DFT results

With HSE06, we obtain for OsTlOCl4 (C2/m) (remark: doubtful: it includes the strain energy of another functional's geometry) a ΔE<sub>f</sub> of -0.72 eV atom⁻¹.